First-principles data

tetragonal Ag2AlBSe4 in I-4, Si on the Al site (Si_Al) by r2SCAN with HSE06 band edges -> (+/-) thermodynamic transition level above the valence band edge 1.73 eV, (+/-) thermodynamic transition level below the conduction band edge 0.63 eV
rock-salt thorium mononitride in Fm-3m by DFT-r2SCAN -> bulk modulus B 187 GPa; vs experiment: bulk modulus 175 GPa (NaCl-type, synchrotron XRD)